First-principles data

Within r2SCAN+rVV10, tetragonal CdZnTe2(112) [zincblende (110)] on chalcopyrite AgGaTe2(110), coincidence cell 2 is found to have a work of separation of 0.75 J/m², a shortest distance across of 2.61 Å and an interface dipole of -0.06 eV.

Pb(001) on Ni2Si(210) (Co2Si structure) was studied in r2SCAN+rVV10, where its work of separation equals 1.60 J/m², its work of adhesion (at most twice the metal's surface energy) equals 0.93 J/m², its contact angle equals 0 degrees and its spacing equals 2.15 Å.

cubic SnTe(100) on rhombohedral GeSb2Te4(0001), coincidence cell 2 was studied in r2SCAN+rVV10, where its work of separation equals 0.361 J/m², its shortest distance across equals 3.35 Å and its interface dipole equals -0.141 eV.

Within r2SCAN+rVV10, Na(110) on top of ε-TaN-structured TaN(11−20) is found to have a work of separation of 1.17 J/m², a work of adhesion (at most twice the metal's surface energy) of 0.53 J/m², a contact angle of 0 degrees and a spacing of 2.23 Å.

Ag(001) on top of Si-terminated Ti3SiC2(0001) was studied in r2SCAN+rVV10, where its work of separation equals 2.21 J/m², its work of adhesion (at most twice the metal's surface energy) equals 2.21 J/m², its contact angle equals 45 degrees and its spacing equals 1.99 Å.

Within r2SCAN+rVV10, hexagonal Dy(0001) on orthorhombic SiSe2(010) (remark: this method failed a lab check: work of separation) is found to have a work of separation of 2.15 J/m².

rhombohedral MoS2(0001) on tetragonal Ca4As2O(001) was studied in r2SCAN+rVV10, where its work of separation equals 0.53 J/m², its shortest distance across equals 2.95 Å and its interface dipole equals 1.02 eV.

tetragonal AgInSe2(103) on tetragonal CuGaTe2(103), coincidence cell 2 was studied in r2SCAN+rVV10, where its work of separation equals 1.35 J/m², its shortest distance across equals 2.40 Å and its interface dipole equals 0.59 eV.

Sb(0001) on top of NbB(010) was studied in r2SCAN+rVV10, where its work of separation equals 2.50 J/m², its work of adhesion (at most twice the metal's surface energy) equals 0.60 J/m², its contact angle equals 0 degrees and its spacing equals 1.99 Å.

Ni(111) on top of CaZrO3(001) was studied in r2SCAN+rVV10 (remark: this method failed a lab check: a work of adhesion's change between two substrates), where its work of separation equals 1.46 J/m², its work of adhesion (at most twice the metal's surface energy) equals 1.46 J/m² and its contact angle equals 114 degrees.

rhombohedral Sb(0001) on cubic YH2(111) was studied in r2SCAN+rVV10, where its work of separation equals 0.780 J/m², its shortest distance across equals 3.06 Å and its contact potential equals 1.19 eV.

Within r2SCAN+rVV10, orthorhombic Mg2SiO4(010) on monoclinic ScTaO4(010) is found to have a work of separation of 1.78 J/m², a shortest distance across of 1.91 Å and an interface dipole of -0.103 eV.